r²SCAN + SOC run on F6 K2 Na1 Tl1 in Fm-3m, no. 225, negative charge carriers (e⁻) finished: highest power factor over relaxation time (300 K) = 3.5 ×10¹⁰ W/(m K² s), highest power factor over relaxation time (600 K) = 9.3 ×10¹⁰ W/(m K² s), highest power factor over relaxation time (900 K) = 16 ×10¹⁰ W/(m K² s)
r²SCAN+rVV10 with HSE06 band edges run on Ge3 Se2 Te1 in P3m1, no. 156, Co dopant on a Ge site (CoGe), 1b position, fractional coordinates 1/3, 2/3, 0.32 finished: zero phonon line (electron capture at charge 0) = 0.54 eV, relaxation energy (electron capture at charge 0) = 0.09 eV, emission peak if radiative (electron capture at charge 0) = 0.45 eV, emission width at 300 K (electron capture at charge 0) = 0.16 eV
HSE06 run on Ca4 O9 Ta2 in P21/c, no. 14, N dopant on an O site (NO), 4e site (0.48, 0.21, 0.22) (remark: further charges may be stable) finished: transition level above valence band (+3/+2) = 1.43 eV, transition level below conduction band (+3/+2) = 4.15 eV, transition level above valence band (+2/+1) = 2.09 eV, transition level below conduction band (+2/+1) = 3.49 eV, transition level above valence band (+1/-1) = 2.30 eV, transition level below conduction band (+1/-1) = 3.28 eV
HSE06 run on Br5 Cs3 Mn1 in I4/mcm, no. 140 finished: calculated least direct gap = 4.94 eV